{"compound": "TiPd₃", "space_group": "I4/mmm", "method": "DFT-LDA", "unit-cell volume (8 atoms) [Å³]": 113.5}
{"compound": "KCu₃Te₃", "space_group": "R3̄", "method": "r²SCAN", "unit-cell volume (hexagonal axes, Z = 6) [Å³]": 1152}